| Crystal | Symmetry | Method | Result |
|---|---|---|---|
| Ti4Ag3AuZn8 | I4/mmm | PBEsol | unit cell volume (32 atoms) 488.7 Å³ |
| NbTaVC2 | R3m | PET-OMAD-S (machine-learned potential) | unit-cell volume (hexagonal axes) 175.7 Å³; number of formula units Z 3 |
| SnSi5C6 | P3m1 | PET-OMat-S (machine-learned potential) | unit cell volume (12 atoms) 136.9 Å³; volume per atom 11.41 Å³ |
| In5P18 | P3m1 | r2SCAN+rVV10 | volume of the conventional unit cell 475.9 Å³; number of formula units Z 1 |
| Ga5P2As3 | I-4m2 | MACE-MPA-0 (machine-learned potential) | volume of the unit cell 450.0 Å³; number of formula units Z 2; volume per atom 22.50 Å³ |
| Th2S3 | Pnma | PBE | cell volume (Z = 4) 466.6 Å³ |
| RuNi | P3m1 | PET-OMat-S (machine-learned potential) | unit cell volume 74.98 Å³; number of formula units Z 3; volume per atom 12.50 Å³ |
| TaCo2Ni | Pmm2 | PET-OMat-S (machine-learned potential) | unit-cell volume 49.97 Å³; number of atoms in the cell 4; volume per atom 12.49 Å³ |
| VTiGe2 | Immm | PET-MAD-S 1.6 (machine-learned potential) | unit cell volume 121.2 Å³; number of formula units Z 2 |
| In6AlGaN8 | Cm | SevenNet-0 (machine-learned potential) | cell volume V 472.6 Å³; number of formula units Z 2 |
| Na2MgC4 | I-42d | r2SCAN | cell volume V 577.4 Å³; number of atoms in the cell 28 |
| Rh3Pt2In6 | P4/mmm | PBE | unit cell volume 205.7 Å³; number of atoms in the cell 11 |